{"formula": "film of cubic CdSe(110) on rhombohedral RbTmS₂(101̄4)", "xc": "r²SCAN+rVV10 with HSE06 band edges", "remark": "4f levels left out", "valence offset (film less substrate) [eV]": 0.0520, "conduction offset (film less substrate) [eV]": -1.74}